DFT results

When elpasolite Rb2NaYF6(110) (top layer a half-occupied layer of F, then Rb2NaYF2) is calculated with DFT-r2SCAN, the outward shift δz of outer F atoms with respect to mid-slab is -0.22 Å. We ran DFT-r2SCAN on the (111) facet of iron boride FeB (Cmcm, no. 63) (top layer B, then Fe) and found that its outward shift δz of outer B atoms with respect to mid-slab is -0.02 Å. When the (110) facet of Ho-Mg compound Ho5Mg24 (I-43m, no. 217) (top layer 2 Mg, then HoMg2) is calculated with DFT-r2SCAN, the outward shift δz of outer Mg atoms with respect to mid-slab is -0.20 Å. We ran r²SCAN+rVV10 on the (131) facet of yttrium scandium indium telluride YSc2In3Te6 (C2/m, no. 12) (top layer 2 Te, then YSc2In3Te2) and found that its outward shift δz of outer Te atoms with respect to mid-slab is 0.07 Å. We ran r²SCAN+rVV10 on the (103) surface of V2O5 (Pnma) (ending in 2 O (out of VO2) over O (out of VO2), O, O, V, V, VO (out of VO2), V (out of VO2) and 2 O) and found that its outward shift δz of outer O atoms with respect to mid-slab is -0.06 Å. We ran DFT-r2SCAN on the (101) surface of D023 HfAl3 (I4/mmm) (ending in half a plane of Al over Al, Al and Hf) and found that its outward shift δz of outer Al atoms with respect to mid-slab is 0.02 Å. When the (0001) facet of chromium titanium sulfide CrTi3S6 (R-3, no. 148) (top layer a half-occupied layer of Cr, then 3 S) is calculated with DFT-r2SCAN, the outward shift δz of outer Cr atoms with respect to mid-slab is -0.24 Å. We ran r²SCAN+rVV10 on Sn2OF2(100) (C2/m, no. 12) (top layer Sn, then 2 F) and found that its outward shift δz of outer Sn atoms with respect to mid-slab is -0.21 Å.